DFT results

| Formula | Space group | System | Theory | Paramagnetic band gap from DMFT on the frontier bands [eV] | Long-lived μ_loc (DMFT, frontier bands) [Bohr magnetons] |
|---|---|---|---|---|---|
| CaTi2O4 | Cmcm, #63 | - | r2SCAN+DMFT on the frontier bands at 600 K, paramagnetic | 1.8 | 1 |
| AlV3O6 | Ia-3, #206 | bands: r2scan, kelvin: 600 | r2SCAN+DMFT on the frontier bands at 600 K, paramagnetic | 1.5 | 2 |